Computed values

Sr2Cu2Sn (Immm) / r2SCAN meta-GGA / N(EF): 0.26 per eV per atom